Computed values

## rock salt CaO in Fm3̄m
r2SCAN+rVV10 results
surface energy of the most stable (111) termination: 2.316 J m⁻²